[BSE on r2SCAN] boron trifluoride (space group Cmcm): B K-edge XLD = 35.00 Mb
[PET-OMAD-S+D3(BJ) (machine-learned potential)] Al3BN2P2 (space group P-4m2), pressure: 4 GPa: mean atomic volume = 12.2 Å³ per atom
[r2SCAN+rVV10] CrTi2S6 (space group C2/m), at T = 600 K: median free path of the heat carriers = 24 nm, median phonon group velocity (heat-carrying modes) = 3.5 km s⁻¹, median heat-carrier lifetime = 6.0 ps
[r2SCAN + spin-orbit coupling] BaCaSi (space group P4/nmm), conduction electrons (remark: The undoped crystal's own electrons and holes change the coefficient by 10 μV/K or more up to 10¹⁸ per cm³ at 300 K, up to 10¹⁹ at 600 K and up to 10¹⁹ at 900 K, and the second set's often at heavier doping and lower temperature too. Those values hang on the gap, and on giving electrons and holes the same relaxation time. r2SCAN usually makes a gap too narrow. HSE06 gives these bands a gap of 0.44 eV): thermopower at 900 K for a doping level of 1e+18 cm⁻³ = -103 μV K⁻¹, thermopower at 900 K for a doping level of 1e+19 cm⁻³ = -124 μV K⁻¹, thermopower at 900 K for a doping level of 1e+20 cm⁻³ = -128 μV K⁻¹
[r2SCAN+rVV10] cubic InP(111)B/cubic SrF2(111) interface, fit 2: separation work = 0.282 J/m^2, shortest distance across the interface = 3.33 Å, interface dipole = 0.103 eV
[DFT-HSE06] C16H14N2S3 (space group P-1): calculated VBM–CBM gap = 4.29 eV
[DFT-r2SCAN] Sc4GeSiC (space group Cmcm): modulus of elasticity in shear = 68.3 GPa, Young's modulus E = 166 GPa, Poisson's ratio (μ) = 0.22, ρ_calc = 3.68 g/cm3, bulk modulus = 98.3 GPa, universal anisotropy index A^U = 0.41
[r2SCAN + spin-orbit coupling] ZnAlF5·2H2O (space group Imma): valence-band spin splitting Δ_v = 0.00 meV, k-linear spin-splitting coefficient of the valence band = 0.00 eV Å, spin-splitting energy ΔE (CB) = 0.00 meV, spin-splitting parameter α of the conduction band = 0.00 eV Å
[PET-OMAD-S (machine-learned potential)] ZrCu2Cd (space group Fm-3m): lowest zone-center optical phonon frequency (negative if imaginary) = 132.1 1/cm
[r2SCAN+rVV10] DyAl3Cl12 (space group P3_112): n(Dy 5d) per atom summed over filled states = 1.6, n(Al 3p) per atom summed over filled states = 1.4, n(Cl 3p) per atom summed over filled states = 5.4, normalized first moment of the occupied Cl 3p projected density of states about the VBM = -1.83 eV
[r2SCAN shifted to the HSE06 gap] Cs2PoOF4 (space group Cmcm): refractive index n_a at 589 nm = 1.62, index of refraction for b-polarized light (589 nm) = 1.66, index of refraction for c-polarized light (589 nm) = 1.61
[DFT-r2SCAN] B19 TiPt, +1% equibiaxial strain in (100): density of electronic states g(E) within roughly 0.2 eV on either side of the Fermi level = 0.902 states/eV per atom, mean carrier speed at the Fermi energy = 3.357 10⁵ m/s, ΔE vs. the undeformed cell = 2.990 meV per atom, mean in-plane stress (negative in compression) = 3.263 GPa
[DFT-HSE06] Ba3NF3 (space group P2_1/m), Eu_Ba, on the 2e position, fractional coordinates 0.08, 0.25, 0.37: (+1/0) donor level above the valence band = 1.38 eV, donor ionization energy (+1/0) = 0.89 eV
[DFT-PBEsol] CsKZn2P2 (space group P-3m1): direction-averaged hole mass m_h (harmonic mean) = 0.189 m0, G_Hill = 27.51 GPa, VRH Young's modulus = 67.03 GPa, C11 = 111.2 GPa, C12 = 31.45 GPa
[SCAN0] copper cadmium germanium sulfide (space group C2) (remark: doubtful: it includes the strain energy of another functional's geometry): total energy with respect to the I-42m-ordered phase = 17.80 meV per atom
[r2SCAN and HSE06] CaIrSiO6 (space group P-31c): ε_s = 13.7